Within DFT-r2SCAN, CLaMoSi2W (#47) is found to have a CIE L* of 77, a colour parameter a* of 1, a CIELAB b* of 7 and a chroma (C*_ab) of 7.
Cs3Rb2AgSb2 (R-3m) was studied in DFT-PBEsol, where its calculated minimum direct band gap equals 1.335 eV.
Within DFT-r2SCAN, AlCs2O10P3 (#14) (at 300 K) is found to have a median group velocity v_g of the heat carriers in the direction of maximum thermal conductivity of 1.4 km s⁻¹ and a median lifetime of phonons carrying heat along the best-conducting direction of 3.6 ps.
Within DFT-PBEsol, BiLu2O6P (#160) is found to have a heat of formation of -2.5 eV per atom.
Within DFT-r2SCAN, YFeGa2 (Cmmm) is found to have an Y 4d projected DOS at the Fermi level (states/eV per Y atom) of 0.49, a Fe 3d projected DOS at the Fermi level (states/eV per Fe atom) of 0.73, a Ga 4s projected DOS at the Fermi level (states/eV per Ga atom) of 0.019 and a Ga 4p projected DOS at the Fermi level (states/eV per Ga atom) of 0.24.
Ag3S6Sc2Y (#157) was studied in DFT-PBEsol, where its longitudinal sound velocity v_l (polycrystalline) equals 4.779 km s⁻¹, its isotropic aggregate V_S equals 2.250 km s⁻¹ and its θ_D^el equals 274.5 K.
Within r2SCAN+rVV10, NbS (I41md) is found to have a magnetization M of 0.0 μB/atom.
Within DFT-r2SCAN, C4MoNTi4 (#166) is found to have an imaginary part of the dielectric constant due to interband transitions at 3 eV of 16 and an imaginary part of the dielectric constant due to interband transitions at 5 eV of 11.